Calculated properties

According to r2SCAN, K2LuIO6 (Fm-3m, no. 225) has a field gradient Vzz (K) of 0.00 ×10²¹ V/m², a field gradient Vzz (Lu) of 0.00 ×10²¹ V/m², a field gradient Vzz (I) of 0.00 ×10²¹ V/m², a field gradient Vzz (O) of 14.9 ×10²¹ V/m², a field gradient's asymmetry (O) of 0.00 and a quadrupole coupling size (O) of 9.20 MHz.
According to r2SCAN, BaRhIrAs2 (I-4m2) has a states at the Fermi level per eV per atom of its element (Ba 5d) of 0.70, a states at the Fermi level per eV per atom of its element (Rh 4d) of 0.44, a states at the Fermi level per eV per atom of its element (Ir 5d) of 0.46, a states at the Fermi level per eV per atom of its element (As 4s) of 0.038 and a states at the Fermi level per eV per atom of its element (As 4p) of 0.34.
At the GW (G₀W₀@PBEsol) level, AuCl3 (P21/c, no. 14) (under 2 GPa pressure) shows a computed smallest direct gap of 2.698 eV.
At the WC level, Pb4Zn3Se7 (R3m) shows a density of states within about 0.4 eV of the Fermi level of 0.078 states/eV per atom.
According to LDA, Hf2TaS5Te (Cm, no. 8) has a density of states within about 0.2 eV of the Fermi level of 0.349 states/eV per atom.
At the TPSS level, Cu4STe3 (P4mm, no. 99) (constrained to the Fe4STe3 lattice) shows a density of states within about 0.2 eV of the Fermi level of 0.551 states/eV per atom.
According to r2SCAN, Ca2Ag (C2/m, no. 12) has a plasma frequency of 4.01 eV, a rms Fermi velocity of 5.33 ×10⁵ m/s, a resistivity times mean free path of 17.6 ×10⁻¹⁶ Ω m², a lowest plasma frequency of 3.59 eV, a highest plasma frequency of 4.65 eV and a resistivity times mean free path along best axis of 13.8 ×10⁻¹⁶ Ω m².
According to r2SCAN, Ca5V3O12(O2) (P63/m, no. 176) has a net moment of 0.0 μB/atom.
At the r2SCAN+rVV10 level, TiSbTe4 (C2/m, no. 12) shows a states at the Fermi level per eV per atom of its element (Ti 3d) of 0.62, a states at the Fermi level per eV per atom of its element (Sb 5s) of 0.18, a states at the Fermi level per eV per atom of its element (Sb 5p) of 0.11, a states at the Fermi level per eV per atom of its element (Te 5s) of 0.007 and a states at the Fermi level per eV per atom of its element (Te 5p) of 0.53.
According to HSE06, Li3YBi2Se6 (C2/m, no. 12) has a computed band gap of 2.2 eV.
According to PBEsol, Mg2Zn4S5Se (P3m1) has an elastic Debye temperature of 323.8 K.
According to HSE06+SOC, p-type transport in In5SnSb3Te (P1, no. 1) has a Seebeck coefficient at 600 K (doping 1e+18 per cm³) of -39 μV/K, a Seebeck coefficient at 600 K (doping 1e+19 per cm³) of 265 μV/K, a Seebeck coefficient at 600 K (doping 1e+20 per cm³) of 142 μV/K and a Seebeck coefficient at 600 K (doping 1e+21 per cm³) of 48 μV/K.
According to HSE06, SrLaGaReO6 (R3) has a computed least direct gap of 2.67 eV, a density of 7.94 g/cm³ and an energy above competing phases of 68 meV/atom.
According to r2SCAN, Ba3La2Ge4 (P21/c, no. 14) has a mean Bader basin volume (Ba) of 29.8 Å³, a mean Bader basin volume (La) of 26.9 Å³ and a mean Bader basin volume (Ge) of 37.3 Å³.
According to PET-OMat-S (machine-learned potential), Zn_{Ir} in D019 MoIr3 (1 in every 18 substituted) has a substitution energy of 0.9 eV.
At the HSE06 level, the Al_{C}–v_{C} pair in diamond (C) (remark: Al_C–v_C(-3) may not be converged) shows a binding energy (positive if they attract) (Fermi level at the conduction band's bottom) of 7.30 eV.
According to r2SCAN, Au2MnSn (P4/mmm, no. 123) has an interband ε2 (0.5 eV) of 51, an interband ε2 (0.75 eV) of 54, an interband ε2 (1 eV) of 44, an interband ε2 (1.25 eV) of 38, an interband ε2 (1.5 eV) of 41 and an interband ε2 (2 eV) of 24.
At the PBEsol level, AgRu (Pm-3m, no. 221) shows a volume of 15 Å³/atom.
According to r2SCAN, CaPt4Ga2 (P42/mnm) has a states at the Fermi level per eV per atom of its element (Ca 3d) of 0.22, a states at the Fermi level per eV per atom of its element (Pt 5d) of 0.33, a states at the Fermi level per eV per atom of its element (Ga 4s) of 0.11 and a states at the Fermi level per eV per atom of its element (Ga 4p) of 0.26.
According to r2SCAN with HSE06 band edges, Ga_{Be} in RbBe2P3O10 (C2/c, no. 15) has a transition level above valence band (+1/-1) of 5.08 eV and a transition level below conduction band (+1/-1) of 2.52 eV.
According to r2SCAN, TiNi12Zn3 (Im-3m) has a density of 8.87 g/cm³, an energy above competing phases of 5 meV/atom, a cohesive energy of 4.27 eV/atom and a states at Fermi level of 0.53 per eV per atom.
According to r2SCAN, Nb2Ni2Ir (P4/mbm) has a unscreened plasma energy of free electrons of 3.47 eV, a least unscreened plasma energy over polarisations of 2.97 eV, a lowest plasmon of 14.83 eV, a sunlight absorbed by an opaque piece of 43 %, a daylight through a 10 nm film of 15 % and a width of hyperbolic range of 0.00 eV.
According to HSE06+BSE, C4H4O2 (P21, no. 4) has a binding energy of the lowest direct exciton of 2.977 eV and an energy of the lowest bright exciton of 3.479 eV.
According to r2SCAN+rVV10, Ra6Po5 (C2/m, no. 12) (remark: One compound that might be among its lowest competing phases, Ra3Po2 (structure by analogy, space group I-42d, with 40 atoms in its primitive cell), went uncalculated, so the energy above the hull may be too low) has an energy above hull of 52 meV/atom.
According to r2SCAN+U, ThMo2O6 (Pnma, no. 62) has a bulk modulus of 193 GPa.
At the r2SCAN level, Co5Rh2 (C2/c, no. 15) shows a mean Bader basin volume (Co) of 10.6 Å³ and a mean Bader basin volume (Rh) of 14.8 Å³.
According to PBEsol, tetragonal SrRuO3 (I4/mcm, no. 140) ((110) biaxial strain, ε = +0.5%) has a lowest optical phonon at the zone centre (negative if imaginary) of -72.51 cm⁻¹.
According to r2SCAN+rVV10, CdSn2As2 (R-3m, no. 166) has a computed band gap with spin-orbit coupling of 0.00 eV.
According to r2SCAN, BiCoSe (P213, no. 198) has an electron density of states mass of 4.4 m_e, an effective density of conduction states at 300 K of 2.3e+20 per cm³, a distance to the next conduction band of 0.00 eV, a hole mass of 0.52 m_e, a hole density of states mass of 2.7 m_e and an effective density of valence states at 300 K of 1.1e+20 per cm³.
According to r2SCAN, BaCaSn (P4/nmm) has a volume of 39 Å³/atom.
At the r2SCAN+rVV10 level, K4InCl5 (C2/m) shows an energy above hull of 33 meV/atom, a cohesive energy of 3.30 eV/atom and a density of 2.43 g/cm³.
At the r2SCAN level, ZnAu2Sn (Pm) shows a density of states within about 0.2 eV of the Fermi level of 0.304 states/eV per atom, a mean Fermi velocity of 9.284 10⁵ m/s, a Drude plasma energy (mean over directions) of 6.974 eV and a resistivity times mean free path, ρλ (mean over directions) of 11.70 10⁻¹⁶ Ω m².